PBEsol+DMFT gives Zr3FeRh2 [No. 123] a largest lasting moment of a d shell in the paramagnet of 0.813 μB, a largest instantaneous moment of a d shell of 1.870 μB and a mass enhancement of the quasiparticles of 1.585.
r2SCAN+rVV10 gives Ca4InSnP2 [No. 38] (remark: metallic, and in good metals electrons carry most of the heat) a bulk over shear modulus of 1.84, a longitudinal sound speed of 4.29 km/s, a transverse sound speed of 2.41 km/s, a mean sound speed of 2.68 km/s, a Debye temperature of 262 K and a minimum lattice thermal conductivity of 0.55 W/(m K).
r²SCAN gives CuRhSiS4 [No. 74] an energy of formation of -0.69 eV per atom.
r²SCAN predicts that Sc(SO4)Cl [No. 129] has an electron density of states mass of 4.1 m_e, an effective density of conduction states at 300 K of 2e+20 per cm³, a distance to the next conduction band of 0.00 eV, a hole mass of 6.4 m_e, a hole density of states mass of 13 m_e and an effective density of valence states at 300 K of 1.2e+21 per cm³.
HSE06+SOC gives the GaAs1−xSbx (x = 0.5)–Al0.0625Ga0.9375As0.4375Sb0.5625 heterointerface (substrate: InP(001)) an electron barrier from the first layer into the second of 0.0778 eV, a hole barrier from the first layer into the second of -0.0418 eV, a calculated first layer's gap of 0.741 eV and a calculated second layer's gap of 0.777 eV.
r²SCAN gives the (100) surface of Cu3Sn [No. 221] (top layer CuSn, then 2 Cu) a work function of 4.62 eV.
r²SCAN predicts that La3Pd7Cu2 [No. 166] has an electrons per atom (filled shells, La 5d) of 2.1, a band centre from the Fermi level (filled shells, La 5d) of -2.88 eV, an electrons per atom (filled shells, La 4f) of 0.2, a band centre from the Fermi level (filled shells, La 4f) of -2.43 eV, an electrons per atom (filled shells, Pd 4d) of 9.3 and a band centre from the Fermi level (filled shells, Pd 4d) of -3.17 eV.
r²SCAN gives Ca4Mg3Cu [No. 123] an interband ε2 (0.5 eV) of 33, an interband ε2 (0.75 eV) of 8.7, an interband ε2 (1 eV) of 5.3, an interband ε2 (1.25 eV) of 10, an interband ε2 (1.5 eV) of 7.9 and an interband ε2 (2 eV) of 7.0.
LAK gives Nb2TaMo [No. 47] (in the Nb2WMo lattice) a density of states within about 0.2 eV of the Fermi level of 1.087 states/eV per atom and a mean Fermi velocity of 5.654 10⁵ m/s.
r²SCAN gives HfIr [No. 63] a states at the Fermi level per eV per atom of its element (Hf 5d) of 0.21 and a states at the Fermi level per eV per atom of its element (Ir 5d) of 0.24.
r²SCAN gives Ga5P3Se2S [No. 25] a bulk over shear modulus of 1.66, a longitudinal sound speed of 5.03 km/s, a transverse sound speed of 2.91 km/s, a mean sound speed of 3.23 km/s, a Debye temperature of 343 K and a minimum lattice thermal conductivity of 0.77 W/(m K).
r2SCAN+rVV10 gives Ta4Pd3Se12 [No. 12] an energy of formation of -0.75 eV per atom.
r²SCAN predicts that Ba3SrF8 [I4/mmm] (at 300 K) has a lattice thermal conductivity within one 100 nm grain (a) of 3.1 W/(m K), a lattice thermal conductivity within one 100 nm grain (b) of 3.1 W/(m K) and a lattice thermal conductivity within one 100 nm grain (c) of 3.0 W/(m K).
r2SCAN+rVV10 predicts that Hf–Al–Zr–O–N glass (19.5 at.% Hf, 11.5 at.% Al, 8.8 at.% Zr, 33.1 at.% O and 27.1 at.% N) (remark: a learned potential made the glass) has a mean Born charge (Al) of 2.85 e, a mean Born charge (Hf) of 4.72 e, a mean Born charge (N) of -3.10 e, a mean Born charge (O) of -2.54 e and a mean Born charge (Zr) of 4.91 e.
r2SCAN+U gives Rb2CoPdO4 [No. 38] a mean spins with what they induce (Co) of 3 μB.
r2SCAN, from the Fermi surface predicts that Ba3Ru2O7 [No. 139] has a mean plasma frequency of 2.73 eV.
r²SCAN gives TaNb6Mo [No. 65] a bulk modulus of 188 GPa.
MACE-MPA-0 (machine-learned potential) gives CaPdGa2Ge [No. 107] a volume of 19.8 Å³ per atom.
r²SCAN predicts that the (021) surface of BaFe2S4 [No. 66] (remark: may be polar) has a surface energy of 0.51 J/m².
PBEsol predicts that V2WFe2 [No. 166] has a volume of 12.4 Å³ per atom.
r²SCAN predicts that Pm6TeO12 [No. 148] has a distance to the next valence band of 0.00 eV.
r2SCAN+rVV10 gives amorphous Hf70Ga30 oxide (remark: a learned potential made the glass) a Cahill-Pohl minimum thermal conductivity at 300 K of 0.90 W/(m K), a Cahill-Pohl minimum thermal conductivity at high temperature of 1.0 W/(m K), a longitudinal speed of sound of 4.68 km/s and a transverse speed of sound of 2.42 km/s.
r2SCAN+rVV10 gives C17H12Br2S5 [P-1] a volume of 13.0 Å³ per atom.
r²SCAN gives Ca2CdP2 [Cmc21] an isochoric specific heat at 298 K of 0.456 J/(g K).
PBEsol predicts that double perovskite Cs2NaYF6 has a volume of 18.3 Å³ per atom.
r2SCAN+U gives Ni2CoTeO6 [R3] a rms displacement along one axis at 0 K (Ni) of 0.038 Å, a rms displacement along one axis at 0 K (Co) of 0.041 Å, a rms displacement along one axis at 0 K (Te) of 0.027 Å and a rms displacement along one axis at 0 K (O) of 0.052 Å.
GLLB-SC gives C8H6Se2 [No. 14] (at 1 GPa) a calculated smallest direct gap of 3.658 eV.
r²SCAN predicts that TaRuIrPt [No. 47] has a bulk modulus of 319 GPa.
r²SCAN predicts that Sr2YHfO6 [No. 14] has an energy of formation of -3.30 eV per atom.
r²SCAN gives Zr3Fe8Al [P3m1] a states at the Fermi level of 0.47 per eV per atom.
HSE06+SOC gives hole transport in NiAs-type MgSe [No. 194] a Seebeck coefficient at 300 K (doping 1e+18 per cm³) of 529 μV/K, a Seebeck coefficient at 300 K (doping 1e+19 per cm³) of 338 μV/K, a Seebeck coefficient at 300 K (doping 1e+20 per cm³) of 179 μV/K and a Seebeck coefficient at 300 K (doping 1e+21 per cm³) of 54 μV/K.
r²SCAN gives V2Ni5Ir2 [No. 2] a reflectance (450 nm) of 68 %, a reflectance (550 nm) of 67 %, a reflectance (633 nm) of 66 % and a reflectance (650 nm) of 65 %.